Compound; Symmetry; Theory; Remark; Bulk over shear modulus; Longitudinal sound speed [km/s]; Transverse sound speed [km/s]; Mean sound speed [km/s]; Debye temperature [K]; Minimum lattice thermal conductivity [W/(m K)]
TaPt3; P21/m; DFT-r2SCAN; metallic, and in good metals electrons carry most of the heat; 2.58; 4.60; 2.33; 2.61; 311; 0.83
triclinic Cu(C3H4O3N)2·2H2O; P-1; r2SCAN+rVV10; -; 2.14; 3.97; 2.13; 2.38; 347; 1.1
tetragonal CaMg8Al4; I4/mmm; DFT-r2SCAN; metallic, and in good metals electrons carry most of the heat; 1.69; 6.53; 3.76; 4.17; 447; 1.0
AgTiO3; P-1; DFT-r2SCAN; -; 2.56; 5.62; 2.85; 3.19; 410; 1.2